{"compound": "NbNiRuRh", "space_group": "Pmmm", "method": "r2SCAN", "colour CIELAB (L*)": 85, "colour CIELAB (a*)": 0.00, "colour CIELAB (b*)": 2, "colour CIELAB (C*)": 2}
{"compound": "CrFeRh4Ga2", "space_group": "P4/mmm", "method": "r2SCAN", "colour CIELAB (L*)": 78, "colour CIELAB (a*)": 0.00, "colour CIELAB (b*)": 1, "colour CIELAB (C*)": 1}
{"compound": "Ba3PtAu", "space_group": "Cmmm", "method": "r2SCAN", "colour CIELAB (L*)": 71, "colour CIELAB (a*)": 0.00, "colour CIELAB (b*)": 36, "colour CIELAB (C*)": 36}
{"compound": "Zn2Al3", "space_group": "C2/m", "method": "r2SCAN", "colour CIELAB (L*)": 96, "colour CIELAB (a*)": 0.00, "colour CIELAB (b*)": 0.00, "colour CIELAB (C*)": 1}
{"compound": "NiCd", "space_group": "Fd-3m", "method": "r2SCAN", "colour CIELAB (L*)": 82, "colour CIELAB (a*)": 3, "colour CIELAB (b*)": 4, "colour CIELAB (C*)": 5}
{"compound": "Ba2Au3Zn6", "space_group": "P-62m", "method": "r2SCAN", "colour CIELAB (L*)": 86, "colour CIELAB (a*)": -2, "colour CIELAB (b*)": 5, "colour CIELAB (C*)": 5}
{"compound": "Pd2Bi2Te", "space_group": "Cmc21", "method": "r2SCAN", "colour CIELAB (L*)": 84, "colour CIELAB (a*)": 1, "colour CIELAB (b*)": 3, "colour CIELAB (C*)": 3}
{"compound": "Sr2Pt", "space_group": "Pnnm", "method": "r2SCAN", "colour CIELAB (L*)": 76, "colour CIELAB (a*)": 2, "colour CIELAB (b*)": 18, "colour CIELAB (C*)": 18}
{"compound": "LuPtIn", "space_group": "P-62m", "method": "r2SCAN", "colour CIELAB (L*)": 75, "colour CIELAB (a*)": 0.00, "colour CIELAB (b*)": -1, "colour CIELAB (C*)": 1}
{"compound": "NiCu2Zn6", "space_group": "P-3m1", "method": "r2SCAN", "colour CIELAB (L*)": 83, "colour CIELAB (a*)": -4, "colour CIELAB (b*)": -3, "colour CIELAB (C*)": 5}
{"compound": "Tm3Pt2Ga9", "space_group": "Immm", "method": "r2SCAN", "colour CIELAB (L*)": 80, "colour CIELAB (a*)": 0.00, "colour CIELAB (b*)": 0.00, "colour CIELAB (C*)": 1}
{"compound": "Sc4Rh2Pd", "space_group": "R-3m", "method": "r2SCAN", "colour CIELAB (L*)": 77, "colour CIELAB (a*)": -4, "colour CIELAB (b*)": 14, "colour CIELAB (C*)": 15}
{"compound": "Zr3SbN", "space_group": "Cmcm", "method": "r2SCAN", "colour CIELAB (L*)": 77, "colour CIELAB (a*)": 0.00, "colour CIELAB (b*)": 8, "colour CIELAB (C*)": 8}
{"compound": "Mg5AuGa2", "space_group": "Pbam", "method": "r2SCAN", "colour CIELAB (L*)": 91, "colour CIELAB (a*)": -1, "colour CIELAB (b*)": 0.00, "colour CIELAB (C*)": 1}
{"compound": "Ti2Fe3Ge", "space_group": "P63/mmc", "method": "r2SCAN", "colour CIELAB (L*)": 80, "colour CIELAB (a*)": 0.00, "colour CIELAB (b*)": 3, "colour CIELAB (C*)": 3}
{"compound": "Sn6SbTe3S2", "space_group": "C2/m", "method": "r2SCAN+rVV10", "colour CIELAB (L*)": 87, "colour CIELAB (a*)": -1, "colour CIELAB (b*)": 1, "colour CIELAB (C*)": 1}
{"compound": "V2WRu", "space_group": "P4/mmm", "method": "r2SCAN", "colour CIELAB (L*)": 82, "colour CIELAB (a*)": 0.00, "colour CIELAB (b*)": -1, "colour CIELAB (C*)": 1}
{"compound": "LaAuGa4", "space_group": "P21/m", "method": "r2SCAN", "colour CIELAB (L*)": 84, "colour CIELAB (a*)": 0.00, "colour CIELAB (b*)": 3, "colour CIELAB (C*)": 3}
{"compound": "Pd4SnB", "space_group": "Cmc21", "method": "r2SCAN", "colour CIELAB (L*)": 78, "colour CIELAB (a*)": 1, "colour CIELAB (b*)": 8, "colour CIELAB (C*)": 8}
{"compound": "MgAg6Al2", "space_group": "P42/mnm", "method": "r2SCAN", "colour CIELAB (L*)": 86, "colour CIELAB (a*)": -2, "colour CIELAB (b*)": 1, "colour CIELAB (C*)": 2}
{"compound": "Sr3Ca4Au4", "space_group": "Immm", "method": "r2SCAN", "colour CIELAB (L*)": 87, "colour CIELAB (a*)": 0.00, "colour CIELAB (b*)": 6, "colour CIELAB (C*)": 6}
{"compound": "ThPt2Ge2", "space_group": "P4/nmm", "method": "r2SCAN", "colour CIELAB (L*)": 74, "colour CIELAB (a*)": 4, "colour CIELAB (b*)": -2, "colour CIELAB (C*)": 4}
{"compound": "Sr2Cu2Ga", "space_group": "Immm", "method": "r2SCAN", "colour CIELAB (L*)": 83, "colour CIELAB (a*)": -3, "colour CIELAB (b*)": 9, "colour CIELAB (C*)": 9}
{"compound": "Ca2Pt3CuGe4", "space_group": "P-4m2", "method": "r2SCAN", "colour CIELAB (L*)": 82, "colour CIELAB (a*)": 0.00, "colour CIELAB (b*)": 14, "colour CIELAB (C*)": 14}